First-principles data

At the revPBE level, orthorhombic lithium metagermanate (Li2GeO3) (Cmc2_1, No. 36) (remark: of the electrons alone, at long wavelengths) shows a refractive index of 1.73 and a birefringence of 0.0495. Experimentally, it has a refractive index of 1.7 (at 589 nm).